Task: estimate the r²SCAN result for AuBaNiSn2 (space group P4/nmm, tetragonal).
Answer: mean Bader basin volume V_Bader of Ba 25.5 Å^3, mean Bader basin volume V_Bader of Ni 18.4 Å^3, mean Bader basin volume V_Bader of Au 25.7 Å^3 and mean Bader basin volume V_Bader of Sn 24.9 Å^3

Task: estimate the r2SCAN+U result for Cu2F7Rb3 (space group I4/mmm, tetragonal).
Answer: mean Bader basin volume V_Bader of Rb 23.6 Å^3, mean Bader basin volume V_Bader of Cu 8.7 Å^3 and mean Bader basin volume V_Bader of F 13.8 Å^3

Task: estimate the r²SCAN result for Ba3Fe3N5 (space group P-1, triclinic).
Answer: mean Bader basin volume V_Bader of Ba 25.2 Å^3, mean Bader basin volume V_Bader of Fe 11.1 Å^3 and mean Bader basin volume V_Bader of N 15.5 Å^3

Task: estimate the r²SCAN result for neodymium(III) iodate (space group P21/c, monoclinic).
Answer: mean Bader basin volume V_Bader of Nd 16.1 Å^3, mean Bader basin volume V_Bader of I 16.3 Å^3 and mean Bader basin volume V_Bader of O 15.2 Å^3

Q: What does r2SCAN+U give for KNiInF6 (space group P-31c)?
A: The mean Bader basin volume V_Bader of K is 20.7 Å^3, the mean Bader basin volume V_Bader of In is 11.4 Å^3, the mean Bader basin volume V_Bader of Ni is 8.9 Å^3 and the mean Bader basin volume V_Bader of F is 16.4 Å^3.

Q: What does r²SCAN give for magnesium carbodiimide (space group P63/mmc, hexagonal)?
A: The mean Bader basin volume V_Bader of Mg is 5.0 Å^3, the mean Bader basin volume V_Bader of C is 6.0 Å^3 and the mean Bader basin volume V_Bader of N is 16.2 Å^3.

Q: What does r²SCAN give for ErGa2Pd (space group Cmcm, orthorhombic)?
A: The mean Bader basin volume V_Bader of Er is 15.8 Å^3, the mean Bader basin volume V_Bader of Pd is 21.1 Å^3 and the mean Bader basin volume V_Bader of Ga is 17.4 Å^3.

Task: estimate the r²SCAN result for ScNiRuIn (space group F-43m).
Answer: mean Bader basin volume V_Bader of Sc 10.0 Å^3, mean Bader basin volume V_Bader of Ni 15.5 Å^3, mean Bader basin volume V_Bader of Ru 20.6 Å^3 and mean Bader basin volume V_Bader of In 16.9 Å^3

Task: estimate the r²SCAN result for AlBa2CaSi2 (space group Ibam, orthorhombic).
Answer: mean Bader basin volume V_Bader of Ba 33.4 Å^3, mean Bader basin volume V_Bader of Ca 15.4 Å^3, mean Bader basin volume V_Bader of Al 11.7 Å^3 and mean Bader basin volume V_Bader of Si 42.7 Å^3

Q: What does r²SCAN give for N3NbSr3 (space group P63/m, hexagonal)?
A: The mean Bader basin volume V_Bader of Sr is 20.1 Å^3, the mean Bader basin volume V_Bader of Nb is 22.1 Å^3 and the mean Bader basin volume V_Bader of N is 21.9 Å^3.

Q: What does r2SCAN+U give for Cu2F8Sb (space group C2/m, monoclinic)?
A: The mean Bader basin volume V_Bader of Cu is 11.1 Å^3, the mean Bader basin volume V_Bader of Sb is 8.3 Å^3 and the mean Bader basin volume V_Bader of F is 14.3 Å^3.

Task: estimate the r²SCAN result for Pd4Si (space group P4/nbm, tetragonal).
Answer: mean Bader basin volume V_Bader of Pd 16.5 Å^3 and mean Bader basin volume V_Bader of Si 9.2 Å^3

Q: What does r²SCAN give for AgHf4S8 (space group R-3m, rhombohedral)?
A: The mean Bader basin volume V_Bader of Ag is 19.3 Å^3, the mean Bader basin volume V_Bader of Hf is 12.3 Å^3 and the mean Bader basin volume V_Bader of S is 28.4 Å^3.

Q: What does r²SCAN give for Ga3InPt4Sr2 (space group P-4m2, tetragonal)?
A: The mean Bader basin volume V_Bader of Sr is 18.1 Å^3, the mean Bader basin volume V_Bader of Pt is 26.3 Å^3, the mean Bader basin volume V_Bader of In is 19.1 Å^3 and the mean Bader basin volume V_Bader of Ga is 15.2 Å^3.

Q: What does r²SCAN give for Ca2NiPd2 (space group Immm, orthorhombic)?
A: The mean Bader basin volume V_Bader of Ca is 14.1 Å^3, the mean Bader basin volume V_Bader of Ni is 20.5 Å^3 and the mean Bader basin volume V_Bader of Pd is 25.7 Å^3.

Task: estimate the r2SCAN+rVV10 result for BiOSbSr4 (space group Cmcm, orthorhombic).
Answer: mean Bader basin volume V_Bader of Sr 20.5 Å^3, mean Bader basin volume V_Bader of Bi 58.4 Å^3, mean Bader basin volume V_Bader of Sb 57.0 Å^3 and mean Bader basin volume V_Bader of O 17.5 Å^3